## FePbTeO6 (space group No. 163)
DFT-PBEsol results
unit cell volume: 239.1 Å³
number of formula units Z: 2